Simulation summary

r²SCAN predicts that amorphous Cu66Si34 (remark: a learned potential made the glass; some cells are partly ordered) has a Kubo–Greenwood electrical resistivity at 300 K of 115 μΩ·cm.
r²SCAN gives amorphous Zr76Cu24 (remark: a learned potential made the glass) a Kubo–Greenwood electrical resistivity at 300 K of 156 μΩ·cm.